Simulation summary

| Compound | Space group | Functional | Result |
|---|---|---|---|
| Zr<sub>5</sub>Zn<sub>4</sub>In | P4/mmm, #123 | r2SCAN | closest Zr–Zn contact distance 2.87 angstrom; closest Zr–In contact distance 3.10 angstrom |
| Na3Ag5Br8 | R-3m | r2SCAN+rVV10 | closest Ag–Br contact distance 2.87 angstrom; closest Na–Br contact distance 2.92 angstrom |
| Ca<sub>5</sub>La | Amm2, #38 | r2SCAN | NN Ca–Ca separation 3.87 angstrom; NN La–La separation 3.87 angstrom |
| PdPtZnGa | F-43m | r2SCAN | closest Pd–Ga contact distance 2.65 angstrom; closest Pd–Zn contact distance 2.65 angstrom; closest Pt–Zn contact distance 2.65 angstrom |
| BaIr<sub>2</sub>GaSi | P4/nmm, #129 | r2SCAN | closest Ir–Si contact distance 2.45 angstrom; closest Ir–Ga contact distance 2.58 angstrom; closest Ba–Ir contact distance 3.23 angstrom |
| BaCu(CO3)2 | P-1 | r2SCAN | closest C–O contact distance 1.26 angstrom; closest Cu–O contact distance 1.92 angstrom; closest Ba–O contact distance 2.74 angstrom |
| Ti<sub>2</sub>CoPd<sub>9</sub> | P4/mmm, #123 | r2SCAN | closest Ti–Pd contact distance 2.68 angstrom; NN Pd–Pd separation 2.73 angstrom; closest Co–Pd contact distance 2.75 angstrom |
| Ti<sub>2</sub>Fe<sub>4</sub>Al<sub>3</sub> | P-3m1, #164 | r2SCAN | NN Fe–Fe separation 2.36 angstrom; closest Ti–Fe contact distance 2.42 angstrom; closest Fe–Al contact distance 2.44 angstrom |
| PaCo<sub>5</sub>P<sub>2</sub> | Immm, #71 | r2SCAN | closest Co–P contact distance 2.11 angstrom; closest Pa–P contact distance 2.90 angstrom |
| SmMgGa | P-62m | r2SCAN | closest Mg–Ga contact distance 2.85 angstrom; closest Sm–Ga contact distance 3.13 angstrom |
| SrZn<sub>2</sub>Sb<sub>2</sub> | P-3m1, #164 | r2SCAN+rVV10 | closest Zn–Sb contact distance 2.69 angstrom; closest Sr–Sb contact distance 3.32 angstrom |
| Ag2InBSe4 | I-4 | r2SCAN | closest B–Se contact distance 2.08 angstrom; closest In–Se contact distance 2.61 angstrom; closest Ag–Se contact distance 2.62 angstrom |